monoclinic RbTi2O4 (space group C2/m) was studied in r2SCAN meta-GGA, where its total magnetic moment equals 0.00 μB per formula unit.